ordered Ge0.25Sn0.625Si0.125 (Cmm2)
functional: GFN1-xTB (tight binding)
remark: doubtful: it relaxed to a cell whose proportions differ from the given one's by over 8%
volume of the conventional unit cell: 483.3 Å³
number of atoms in the cell: 16

Fe5O12Ti3 (P1)
functional: r²SCAN+U
volume of the conventional unit cell: 209.0 Å³
number of formula units Z: 1